Calculated properties

orthorhombic AgScSnSe3 [Cmcm] | r²SCAN | electrons per atom (filled shells, Se 4p) 4.7 | band centre from the valence band top (filled shells, Se 4p) -2.51 eV
orthorhombic ZrCl4 [Pca21] | r2SCAN+rVV10 | bulk over shear modulus 1.66 | longitudinal sound speed 2.90 km/s | transverse sound speed 1.68 km/s | mean sound speed 1.86 km/s | Debye temperature 185 K | minimum lattice thermal conductivity 0.39 W/(m K)
monoclinic Ba2PtCu [P21/m] | r²SCAN | reflectance (450 nm) 39 % | reflectance (550 nm) 41 % | reflectance (633 nm) 44 % | reflectance (650 nm) 45 %
tetragonal ordered BeSn0.5Ge0.5P2 [I-4], -0.5% biaxial strain in the (001) plane | PET-OMat-S+D3(BJ) (machine-learned potential) | lowest optical phonon at the zone centre (negative if imaginary) 112.5 cm⁻¹
In2AlNSb2 [P3m1], at 6 GPa | HSE06 | theoretical band gap 0.00 eV
CeY3S6 [P21/m] | r²SCAN | mean Bader charge (Ce) 1.91 e | mean Bader charge (Y) 2.04 e | mean Bader charge (S) -1.34 e
monoclinic TiNb2C2 [C2/c] | r²SCAN | share of the positive part of the expansion at 300 K that modes with a negative Grüneisen parameter cancel, by r2SCAN 2 % | mean linear thermal expansion at 300 K in the full quasi-harmonic approximation by r2SCAN 4.8 10⁻⁶/K
monoclinic SrTh2Se5 [P21/c] | r2SCAN+rVV10 | mean Bader charge (Sr) 1.54 e | mean Bader charge (Th) 2.23 e | mean Bader charge (Se) -1.20 e